Calculated properties

Cs2UF8 [Imm2]; r²SCAN; V/N: 20 Å3/atom